DFT results

Compound  Symmetry  Theory  Magnetic moment [μB per formula unit]
scandium(III) telluride  C2/m, No. 12  r2SCAN+rVV10  0.00